Al3Ni12Co (space group P4/mmm) | r2SCAN + SOC | spin-only saturation magnetization μ₀M_s 0.47 T
Ir2FeMn (space group P4/mmm) | r2SCAN + SOC | spin-only saturation magnetization μ₀M_s 0.14 T
Ni4CrSc (space group F-43m) | r2SCAN + SOC | spin-only saturation magnetization μ₀M_s 0.87 T
Co2V4C (space group Fd-3m) | r2SCAN + SOC | spin-only saturation magnetization μ₀M_s 0.56 T